DFT results

Formula; Symmetry; Theory; Remark; Total magnetic moment [μB/formula unit]
SnMnIn; P4/nmm; AM05; other calculations of this phase find no net moment; 2.85